tetragonal Ag2 Cu3 Ta1 [No. 99] by DFT-r2SCAN => unit cell volume (Z = 1) 86.85 Å³
monoclinic Na2 O10 S3 [No. 5] by DFT-r2SCAN => cell volume (Z = 2) 512.1 Å³
BaI2 [I41/amd] by DFT-PBE => unit cell volume 760.0 Å³, number of formula units Z 4
rhombohedral Cd2 Ru1 Zn3 [No. 166] by r2SCAN+D3(BJ) => volume of the unit cell (hexagonal axes, Z = 3) 283.4 Å³
Lu6CdSnO12 [Pcca] by DFT-HSE06 => unit-cell volume (80 atoms) 1106 Å³, volume per atom 13.82 Å³
Na2Ga2Se3Te [C2] by PET-OMat-S (machine-learned potential) => conventional cell volume 469.3 Å³, number of atoms in the cell 16, volume per atom 29.33 Å³
cubic Al3 Ni1 [No. 221] by DFT-PBEsol => unit cell volume 55.24 Å³, number of atoms in the cell 4
orthorhombic Ga1 O4 V1 [No. 63] by r2SCAN+U => volume of the unit cell (Z = 4) 275.0 Å³, volume per atom 11.46 Å³